Computed values

At the optB86b-vdW level, Br₂PdSe₆ (P1̄, No. 2) shows a unit-cell volume (Z = 1) of 236.1 Å³.

According to DFT (PBE), Heusler Co₂MnSi has a unit-cell volume of 179.5 Å³ and a number of atoms in the cell of 16.

At the DFT (r2SCAN) level, Cu₆LaS₈Y (Cm, No. 8) shows a unit-cell volume of 602.2 Å³ and a number of formula units Z of 2.

At the DFT (PBEsol) level, B2NAs (P-4m2) shows a unit-cell volume (4 atoms) of 37.82 Å³ and a volume per atom of 9.454 Å³.

At the r2SCAN+U level, CrLi₂O₃ (P1̄, No. 2) shows a unit-cell volume of 349.2 Å³ and a number of formula units Z of 6.

At the DFT (PBE) level, ordered Mg₀.₂₅Zn₀.₇₅O (P3m1, No. 156) shows a unit-cell volume of 196.7 Å³ and a number of atoms in the cell of 16.

At the PET-OMat-S (machine-learned potential) level, α-germanium monotelluride (R3m, No. 160) shows a unit-cell volume (hexagonal axes, Z = 3) of 170.0 Å³.

At the PET-OMAD-S (machine-learned potential) level, S₅Ta₂ (Cmmm, No. 65) shows a unit-cell volume (Z = 2) of 333.9 Å³.

According to r2SCAN+rVV10, LiNaPb₂ (R3̄m, No. 166) has a unit-cell volume (hexagonal axes) of 308.4 Å³ and a number of formula units Z of 3.

According to DFT (PBEsol), Au₂GaTi (Fm3̄m, No. 225) has a unit-cell volume of 260.1 Å³ and a number of atoms in the cell of 16.

According to DFT-LDA, AlB₂P₄Sb (Pm, No. 6) has a unit-cell volume (Z = 1) of 128.9 Å³ and a volume per atom of 16.11 Å³.

According to r2SCAN+U, CoKMn₂O₆ (C2/m, No. 12) has a unit-cell volume (20 atoms) of 267.6 Å³.

According to DFT (r2SCAN), MgPd₃Sc₂ (P4/mmm, No. 123) has a unit-cell volume of 103.3 Å³, a number of atoms in the cell of 6 and a volume per atom of 17.21 Å³.

According to r2SCANh, O₄TaTl₃ (P6₃, No. 173) has a unit-cell volume of 399.5 Å³ and a number of atoms in the cell of 16.

According to DFT (PBEsol), Zr4IrPdP2 (Pm) has a unit-cell volume of 141.6 Å³ and a number of formula units Z of 1.

At the DFT (PBEsol) level, AsBOV (P4/nmm, No. 129) shows a unit-cell volume (8 atoms) of 106.3 Å³.

According to PET-MAD-S 1.6 (machine-learned potential), Al₃InN₄ (P3m1, No. 156) has a unit-cell volume of 186.3 Å³, a number of formula units Z of 2 and a volume per atom of 11.65 Å³.

At the MS-B86bl level, PdAuAgIn (Pmmm) shows a unit-cell volume of 68.79 Å³, a number of formula units Z of 1 and a volume per atom of 17.20 Å³.

At the PBE0 level, BrCl₂Rb (R3̄m, No. 166) shows a unit-cell volume (hexagonal axes) of 385.0 Å³ and a number of atoms in the cell of 12.

According to DFT (r2SCAN), B₂SSc₂ (P6̄m2, No. 187) has a unit-cell volume (Z = 1) of 64.70 Å³.

According to DFT (r2SCAN), CGeZr₂ MAX phase has a unit-cell volume (Z = 2) of 132.5 Å³.

At the TPSS level, In₂SiZr (I4/mmm, No. 139) shows a unit-cell volume of 160.0 Å³ and a number of atoms in the cell of 8.

At the DFT-LDA level, AsIn₅Sb₄ (R3m, No. 160) shows a unit-cell volume (hexagonal axes) of 975.0 Å³ and a number of formula units Z of 3.

According to DFT (r2SCAN), Hf3NbC3N (Pm-3m) has a unit-cell volume of 95.28 Å³ and a number of formula units Z of 1.